Calculated properties

formula & space group & system & theory & remark & result \\
\hline
Ti$_{2}$Pt$_{2}$Au & P4/mbm & - & r²SCAN & - & plasma frequency 3.63 eV; rms Fermi velocity 3.46 ×10⁵ m/s; resistivity times mean free path 14.4 ×10⁻¹⁶ Ω m²; lowest plasma frequency 3.37 eV; highest plasma frequency 4.09 eV; resistivity times mean free path along best axis 10.6 ×10⁻¹⁶ Ω m² \\
Ra2PtPuO6 & Fm-3m & - & r²SCAN & - & electron density of states mass 16 m_e; effective density of conduction states at 300 K 1.6e+21 per cm³; distance to the next conduction band of its spin 0.19 eV; hole mass 8.3 m_e; hole density of states mass 14 m_e; effective density of valence states at 300 K 1.3e+21 per cm³ \\
Mn$_{2}$C & Pbcn & double counting: fixed, bands: r2scan, kelvin: 600 & r2SCAN+DMFT at 600 K with a fixed double counting & - & magnetic ions' share of the states at the poorer edge of the gap by DMFT, taken as 0 if there is no gap or a wide band sets it 0.00 % \\
Sb$_{4}$O$_{2}$S$_{2}$TeSe & Cm & -2% [010] uniaxial strain & PET-OMat-S+D3(BJ) (machine-learned potential) & - & volume 22.6 Å³/atom \\
Sr$_{4}$PBiO & I4mm & - & GGA-PBEsol & doubtful & mean electronic relative permittivity 9.612; long-wavelength refractive index (mean over directions) 3.100 \\
TmBi2O4Br & P4/mmm & +0.75% biaxial strain in the (001) plane & HSE & - & net magnetic moment 0.25 μB/atom \\
YPd$_{7}$Sn$_{2}$ & I4/mmm & - & r²SCAN & - & plasma frequency 4.45 eV; rms Fermi velocity 6.60 ×10⁵ m/s; resistivity times mean free path 17.9 ×10⁻¹⁶ Ω m²; lowest plasma frequency 4.40 eV; highest plasma frequency 4.55 eV; resistivity times mean free path along best axis 16.6 ×10⁻¹⁶ Ω m² \\
amorphous La–O (40 at.% La and 60 at.% O) & - & Be incorporated on the La site ($\mathrm{Be_{La}}$), site-averaged & HSE & this method missed its lab check; a learned potential made the glass & vertical level above valence band (charge 0 to -1) 2.69 eV; vertical level below conduction band (charge 0 to -1) 2.08 eV \\
Ni(NH$_{3}$)$_{4}$(NO$_{2}$)$_{2}$ & C2/m & - & HSE & - & calculated band gap 3.64 eV \\
ScZnGa$_{2}$ & Cmcm & - & r²SCAN & - & mean interband ε2 from 800 to 2500 nm 33 \\
Ti$_{3}$Ni$_{2}$Ga$_{4}$ & C2/m & - & r²SCAN & - & nearest neighbours (Ni–Ga) 2.36 Å; nearest neighbours (Ti–Ga) 2.67 Å \\
NaCaNpCl$_{6}$ & P$\bar{3}$1c & - & HSE & - & calculated band gap 3.94 eV \\
Ni3Te2 & R32 & - & r²SCAN & - & unscreened plasma energy of free electrons 3.60 eV; least unscreened plasma energy over polarisations 3.55 eV; lowest plasmon 19.07 eV; plasmonic quality −ε1/ε2 at 633 nm 0.39; sunlight absorbed by an opaque piece 40 %; daylight through a 10 nm film 31 % \\
MgVN$_{2}$ & P2/c & - & r²SCAN & - & hole mass (at 4° from c) 0.50 m_e; hole mass (along b) 2.4 m_e; hole mass (at 4° from the normal to the bc plane) 3.1 m_e \\
LuCuO$_{2}$ & R$\bar{3}$m & - & DD-RSH-CAM & - & calculated band gap 4.81 eV \\
Cr2GdK2O8Rb & No. 5 & - & r2SCAN+U & - & electron mass (at 5° from the normal to the bc plane) 5.7 m_e; electron mass (at 5° from c) 10 m_e; electron mass (along b) 12 m_e \\